Simulation summary

Within r2SCAN, WRe14Ru in P-6m2 is found to have a unit cell volume (Z = 1) of 235.4 Å³.

Within PET-MAD-S 1.6 (machine-learned potential), ordered Hf₀.₅Ti₀.₅O₂ in I4₁/amd is found to have a unit cell volume of 291.6 Å³ and a number of atoms in the cell of 24.

Within PET-OMat-S (machine-learned potential), RuPt₃Ni₄Ge₄ in P3m1 (remark: doubtful: it relaxed to a cell whose proportions differ from the given one's by over 8%) is found to have a unit cell volume (12 atoms) of 173.5 Å³ and a volume per atom of 14.45 Å³.

Within Tersoff (force field), low quartz (SiO₂) is found to have a unit cell volume (Z = 3) of 123.6 Å³.